Computed values

When MgTm$_2$Ge$_2$ (#127) is calculated with PBEsol, harmonic, at constant volume, the harmonic lattice specific heat at 298 K computed with the PBEsol functional is 118.5 J/(mol K).